Zr2B (zirconium boride) [Cmcm, orthorhombic] by DFT-r2SCAN -> rigidity modulus 77.7 GPa, elastic modulus 192 GPa, Poisson ratio (ν) 0.24, density 6.34 g cm⁻³, bulk modulus of elasticity 118 GPa, universal anisotropy index (5G_V/G_R + K_V/K_R − 6) 0.67